Q: What does r²SCAN+rVV10 give for P-3m1 Ge2Sb2Te5(0001) on P21 HfZrO4(001) [ferroelectric hafnia (100)]?
A: The work of separation is 0.35 J/m², the shortest distance across is 3.15 Å and the interface dipole is -0.24 eV.

Task: estimate the r²SCAN+U result for V4O3F9 [#1].
Answer: electron mass (along b) 1.9 m_e